Simulation summary

crystal & symmetry & system & method & result \\
\hline
Pt$_{3}$Si & C2/m & - & r2SCAN & imaginary dielectric function ε$_{2}$ (interband only) at 0.5 eV 60; imaginary dielectric function ε$_{2}$ (interband only) at 0.75 eV 46; imaginary dielectric function ε$_{2}$ (interband only) at 1 eV 35; imaginary dielectric function ε$_{2}$ (interband only) at 1.25 eV 31; imaginary dielectric function ε$_{2}$ (interband only) at 1.5 eV 30; imaginary dielectric function ε$_{2}$ (interband only) at 2 eV 28 \\
KSmP$_{2}$S$_{6}$ & P2$_{1}$ & at 600 K & r2SCAN & median phonon group velocity (heat-carrying modes, minimum-κ direction) 1.2 km s⁻¹; κ-weighted median phonon lifetime for transport along the least conductive direction 8.3 ps \\
Ni$_{2}$In$_{3}$ & P$\bar{3}$m1 & - & BEEF-vdW & softest optical mode frequency at q = 0 (negative if unstable) 100.6 cm-1 \\
La$_{5}$Fe$_{2}$Bi & Fmmm & - & r2SCAN & G-modulus 19.4 GPa; Young's modulus 50.0 GPa; Poisson's ratio σ 0.29; crystallographic density D$_{x}$ 6.92 g/cc; bulk modulus 38.6 GPa; universal anisotropic index 1.5 \\
Sc$_{2}$Ir$_{5}$B$_{2}$P & P4/mbm & - & r2SCAN & average partial charge on scandium by Bader partitioning 1.68 e; average partial charge on iridium by Bader partitioning -0.65 e; average partial charge on boron by Bader partitioning 0.00 e; average partial charge on phosphorus by Bader partitioning -0.15 e \\
Na6PbI8 & Fm-3m & - & HSE06 & computed min. direct gap 4.16 eV; computed band gap in the presence of spin-orbit coupling 3.24 eV; computed smallest direct gap including spin–orbit coupling (SOC) 3.55 eV \\
SrErCuS$_{3}$ & Cmcm & n-type carriers & HSE06 & Seebeck coefficient at 300 K and a carrier concentration of 1e+18 cm⁻³ -427 μV/K; Seebeck coefficient at 300 K and a carrier concentration of 1e+19 cm⁻³ -234 μV/K; Seebeck coefficient at 300 K and a carrier concentration of 1e+20 cm⁻³ -82 μV/K \\
ScZr$_{2}$Nb & P4/mmm & - & r2SCAN & average volume per atom 22.2 Å3/atom \\